DFT results

[AM05] Sr2Sc2Ag2Te3Se3 (Amm2, No. 38): unit cell volume = 620.9 Å³, number of atoms in the cell = 24
[r2SCAN] NiCuP (P-62m): unit cell volume (Z = 3) = 106.0 Å³
[r2SCAN] InZr3N5 (Cmc21, No. 36): cell volume V (Z = 4) = 463.0 Å³
[r2SCAN+U] TiRuO3 (R3c, No. 161): unit cell volume (hexagonal axes, 30 atoms) = 308.1 Å³
[r2SCAN] FeTeSe (P2/m): volume of the conventional unit cell (6 atoms) = 138.1 Å³
[PBEsol] La2NiCuSi4 (Amm2, No. 38): volume of the conventional unit cell = 285.0 Å³, number of atoms in the cell = 16, volume per atom = 17.81 Å³
[revTPSS] CaRh2P2 (I4/mmm, No. 139): volume of the unit cell = 153.4 Å³, number of atoms in the cell = 10
[PBEsol] SrMnIrP2 (I-4m2, No. 119): unit cell volume = 172.1 Å³, number of atoms in the cell = 10
[HSE06] Hf3SnO8 (P-1, No. 2): cell volume = 279.1 Å³, number of atoms in the cell = 24
[r2SCAN] Cu2CdIn2Se5 (Cm, No. 8): unit cell volume (Z = 2) = 508.0 Å³
[PET-OMat-S+D3(BJ) (machine-learned potential)] LiNbO3-type ZnGeO3 (R3c): unit cell volume (hexagonal axes) = 292.6 Å³, number of atoms in the cell = 30
[PBEsol] LuSc3Nb4Si4 (I4mm, No. 107): conventional cell volume = 440.7 Å³, number of formula units Z = 2, volume per atom = 18.36 Å³